DFT results

Compound; Symmetry; Theory; Remark; Result
NaGdSSe; R3m; GGA-PBEsol; another spin order may be lower; magnetic moment per formula unit 7.0 μB
HfCoGe; Pnma, orthorhombic; r²SCAN; -; net moment 0.92 μB per formula unit
YB2C2; Pbam, orthorhombic; r²SCAN; -; magnetic moment 0.00 μB per formula unit
Pa2CdC; P63/mmc, hexagonal; GGA-PBEsol; -; magnetic moment per formula unit 0.00 μB
InAlTe2; P63mc, hexagonal; HSEsol; -; net magnetic moment 0.00 μB per formula unit
VS2; P63mc; PBEsol+SOC; other calculations of this phase find no net moment; magnetic moment 0.52 μB per formula unit
BiZr31O64; Amm2, orthorhombic; r²SCAN; -; magnetic moment 0.00 μB/formula unit
CoPt2Pd; R-3m, rhombohedral; HSE; -; total spin moment per formula unit 3.03 μB
Li3Fe3Sb2O12; P1, triclinic; r²SCAN; the magnetic order is undecided; total spin moment 3.0 μB/formula unit
Ir2Pt; P-3m1; r²SCAN; -; magnetic moment 0.00 μB/formula unit
Ni2H3; P-3m1, trigonal; r²SCAN; -; magnetic moment per formula unit 0.00 μB
BaZnO2; I-42d, tetragonal; r²SCAN; -; total spin moment 0.00 μB per formula unit